formula	symmetry	system	method	result	experimental value
NiY<sub>2</sub>P<sub>2</sub>	P6<sub>3</sub>/mmc, hexagonal	-	r²SCAN	convex hull distance ΔE<sub>hull</sub> 17 meV/atom; cohesive energy 5.47 eV atom⁻¹; total DOS at the Fermi energy 0.31 per eV per atom; band value of the electronic specific heat coefficient 3.60 mJ/(mol K²); mass per unit volume 5.19 g/cm3	-
AlGaMn<sub>4</sub>	P-1, triclinic	-	r²SCAN	vibrational entropy at 50 K 12.0 J/(mol K); vibrational entropy at 100 K 52.8 J/(mol K); vibrational entropy at 200 K 129.0 J/(mol K); vibrational entropy at 298 K 183.0 J/(mol K); vibrational entropy at 600 K 283.2 J/(mol K); vibrational entropy at 1000 K 358.8 J/(mol K)	-
FeSnAl	I4mm	-	PBEsol+DMFT	γ<sub>el</sub> 31.65 mJ/(mol K²)	-
Pt<sub>2</sub>CoRh<sub>6</sub> (100) surface	C2/m, monoclinic	5.4 Å thick film	PBEsol+DMFT	γ<sub>el</sub> 83.403 mJ/(mol K²)	-
HoMoO4F	P21/c	-	r²SCAN	heat capacity C<sub>v</sub> at 50 K 25.9 J/(mol K); heat capacity C<sub>v</sub> at 100 K 64.4 J/(mol K); heat capacity C<sub>v</sub> at 200 K 110.6 J/(mol K); heat capacity C<sub>v</sub> at 298 K 133.0 J/(mol K); heat capacity C<sub>v</sub> at 600 K 160.3 J/(mol K); heat capacity C<sub>v</sub> at 1000 K 168.7 J/(mol K)	-
Nb<sub>4</sub>Ta<sub>2</sub>Ti<sub>5</sub>	C2/m, monoclinic	-	r²SCAN	convex hull distance ΔE<sub>hull</sub> 65 meV/atom; cohesive energy 5.85 eV atom⁻¹; total DOS at the Fermi energy 1.45 per eV per atom; band value of the electronic specific heat coefficient 37.6 mJ/(mol K²); mass per unit volume 8.28 g/cm3; formation enthalpy with spin-orbit coupling 0.061 eV atom⁻¹	-
GaAl<sub>3</sub>IrCo<sub>3</sub>	Pmmm, orthorhombic	-	PBEsol+DMFT	γ<sub>el</sub> 12.064 mJ/(mol K²)	-
Ga<sub>7</sub>Au<sub>4</sub>Mg<sub>3</sub>	C2/m, monoclinic	-	r²SCAN	convex hull distance ΔE<sub>hull</sub> 87 meV/atom; cohesive energy 3.01 eV atom⁻¹; total DOS at the Fermi energy 0.29 per eV per atom; band value of the electronic specific heat coefficient 9.4 mJ/(mol K²); mass per unit volume 8.81 g/cm3; formation enthalpy with spin-orbit coupling -0.265 eV atom⁻¹	-
VPN<sub>3</sub>	Amm2, orthorhombic	-	r²SCAN	convex hull distance ΔE<sub>hull</sub> 61 meV/atom; cohesive energy 5.19 eV atom⁻¹; total DOS at the Fermi energy 0.14 per eV per atom; band value of the electronic specific heat coefficient 1.65 mJ/(mol K²); mass per unit volume 3.35 g/cm3	-
AlFeGe	P4<sub>2</sub>/mmc, tetragonal	-	PBEsol+DMFT	γ<sub>el</sub> 5.229 mJ/(mol K²)	-
Pt<sub>6</sub>Fe<sub>5</sub>Cr	Cmmm, orthorhombic	-	r²SCAN	convex hull distance ΔE<sub>hull</sub> 8 meV/atom; cohesive energy 5.43 eV atom⁻¹; total DOS at the Fermi energy 0.63 per eV per atom; band value of the electronic specific heat coefficient 17.8 mJ/(mol K²); mass per unit volume 14.86 g/cm3; formation enthalpy with spin-orbit coupling -0.342 eV atom⁻¹	-
rutile niobium(IV) oxide (NbO2)	-	-	r²SCAN	convex hull distance ΔE<sub>hull</sub> 51 meV/atom; cohesive energy 6.78 eV atom⁻¹; total DOS at the Fermi energy 0.48 per eV per atom; band value of the electronic specific heat coefficient 3.39 mJ/(mol K²); mass per unit volume 5.87 g/cm3	density 5.9 g/cm³ (rutile type); NbO2 (tetragonal, I41/a): cohesive energy 6.9272 eV per atom (0 K)